compound; symmetry; case; functional; remark; result; measured
Pb2MoO4 (lead molybdenum oxide); P21/c; -; r2SCAN+U; -; magnetic moment 0.3 μB/atom; -
film of AuCu on CdS(0001); -; -; r2SCAN meta-GGA; -; interface energy 0.75 J/m²; -
Sr2CuGe3 (strontium copper germanide); Fmmm; -; r2SCAN meta-GGA; -; "unscreened plasma energy of free electrons 1.74 eV; least unscreened plasma energy over polarisations 1.36 eV; lowest plasmon 12.99 eV; sunlight absorbed by an opaque piece 57 %; daylight through a 10 nm film 26 %; width of hyperbolic range 0.00 eV"; -
bcc Nb(110)/proustite Ag3AsS3(11-20) contact; -; -; r2SCAN+rVV10 with HSE06 band edges; this method failed a lab check: a barrier's change between two metals on one substrate; "electron barrier 1.55 eV; hole barrier 0.22 eV"; -
Ti-Cu-Zn compound Ti3CuZn2; P4/mmm; H_{i}⁰ defect, 24-atom supercell, elemental reference states; GGA-PBEsol; -; formation energy -0.6 eV; -
CrB-type NiB(010)/orthorhombic CaNb2O4(100) contact; -; -; r2SCAN+rVV10 with HSE06 band edges; this method failed a lab check: a barrier's change between two metals on one substrate; "electron barrier 1.57 eV; hole barrier 0.518 eV"; -
Y-Co-Zn compound Y3CoZn; C2/m; -; r2SCAN meta-GGA; -; "Neel temperature 170 K; mean field temperature 379 K; Curie Weiss temperature 350 K; magnon bandwidth 292 meV; fastest magnon speed 18 km/s; slowest magnon speed 7.6 km/s"; -
YHfB4; P6/mmm; -; r2SCAN meta-GGA; -; "elastic constant (C11) 503 GPa; elastic constant (C12) 46.0 GPa; elastic constant (C13) 89.4 GPa; elastic constant (C33) 411 GPa; elastic constant (C44) 212 GPa"; -
TiMo3N4 (titanium molybdenum nitride); P-6m2; -; HSE06 hybrid DFT; doubtful: it includes the strain energy of another functional's geometry; formation energy -0.7 eV/atom; -
K3ErBi2Te6; C2/m; -; r2SCAN+rVV10; -; formation energy -1.0 eV/atom; -
LiAg2F4 (lithium silver fluoride); Fddd; -; HSE06 hybrid DFT; -; sizes of the largest moments within atomic spheres (Ag) 0.32 μB; -
GaOPSr; P63mc; -; HSE06 hybrid DFT; -; "electronic permittivity 5.97; refractive index 2.44; birefringence 0.486; reflectance below the gap 0.176; electronic polarisability 11.7 Å³ per formula unit"; -
lanthanum hafnate pyrochlore; -; -; vdW-DF2; -; theoretical band gap 4.0 eV; La2Hf2O7 (Fd-3m): band gap = 5.6 eV (film, photoconductivity)
La2SnTe (lanthanum tin telluride); C2/c; -; r2SCAN+rVV10; -; formation energy -1.4 eV/atom; -
Ni5Pt6; P1; (-211) surface, ending in Ni5Pt6 over Ni5Pt6; r2SCAN meta-GGA; -; "mean surface energy 1.76 J/m²; mean tensile surface stress averaged over directions 3.2 N/m"; -
Zn3BeS4; I-42m; -; r2SCAN meta-GGA; -; "elastic constant (C11) 120 GPa; elastic constant (C12) 65.1 GPa; elastic constant (C13) 65.3 GPa; elastic constant (C33) 118 GPa; elastic constant (C44) 56.9 GPa; elastic constant (C66) 57.2 GPa"; -